C₂NbTa [P3̄m1, no. 164] by PBE => unit cell volume 134.9 Å³, number of formula units Z 3
Li2CrTe2 [P-4m2] by PBE => cell volume V (Z = 1) 132.2 Å³
Hg₂S₂Se₃Zn₃ [R3m, no. 160] by Stillinger-Weber (force field) => cell volume V (hexagonal axes, 30 atoms) 710.1 Å³
AgGaInPt [F4̄3m, no. 216] by PBEsol => conventional cell volume (Z = 4) 276.4 Å³
CuF₆PdSr [P312, no. 149] by r2SCAN => unit cell volume 135.1 Å³, number of atoms in the cell 9
AuBr₄In [P3m1, no. 156] by LDA => unit cell volume 155.7 Å³, number of atoms in the cell 6, volume per atom 25.95 Å³
O₈Si₃Ti [Cmmm, no. 65] by PBEsol => cell volume V (Z = 2) 205.4 Å³
BaIn2Sn [P21/m] by r2SCAN => unit cell volume 264.7 Å³, number of formula units Z 2
Ba₈Hf₃Nb₄O₂₄ [P3̄m1, no. 164] by HSE06 => unit cell volume (39 atoms) 561.6 Å³
KLuTe₂ [I4/mcm, no. 140] by SevenNet-0 (machine-learned potential) => unit cell volume (Z = 4) 599.9 Å³
GaPd₂Y [P6₃/mmc, no. 194] by PBEsol => cell volume V (Z = 2) 145.3 Å³
cubic perovskite CsCaCl3 [Pm-3m] by r2SCAN => cell volume V 158.2 Å³, number of formula units Z 1
AgCuLa₄Mg₆ [Fmm2, no. 42] by HSE03 => unit cell volume (Z = 4) 1298 Å³
trinickel silicide (Ni₃Si) [Pm3̄m, no. 221] by MACE-MPA-0 (machine-learned potential) => cell volume 43.08 Å³, number of formula units Z 1
dipalladium silicide (Pd₂Si) [P6₃/mmc, no. 194] by PET-OMAD-S (machine-learned potential) => unit-cell volume (Z = 2) 83.21 Å³, volume per atom 13.87 Å³
BiBr₂Ca [P3̄m1, no. 164] by rev-vdW-DF2 => volume of the unit cell (16 atoms) 548.0 Å³, volume per atom 34.25 Å³